Calculated properties

NaAgMnTe3 (P21/m) was studied in r2SCAN+rVV10, where its energy above hull equals 61 meV/atom, its cohesive energy equals 3.01 eV/atom, its states at Fermi level equals 0.32 per eV per atom, its unenhanced Sommerfeld coefficient equals 4.56 mJ/(mol K²), its density equals 6.03 g/cm³ and its formation energy with spin-orbit coupling equals -0.463 eV/atom.